1T-PdSe2 (P-3m1)
functional: HSE12
density of states within about 0.2 eV of the Fermi level: 0.275 states/eV per atom
mean Fermi velocity: 5.743 10⁵ m/s

Ga2AlN2As (Imm2)
functional: PBEsol
density of states within about 0.2 eV of the Fermi level: 0.126 states/eV per atom